Calculated properties

crystal; space group; method; result
TlBiOSe; P4/nmm; r2SCAN+rVV10; volume of the conventional unit cell (8 atoms) 181.1 Å³
LuInOSe2; P4/nmm, tetragonal; DFT (PBEsol); "volume of the conventional unit cell 202.2 Å³; number of formula units Z 2"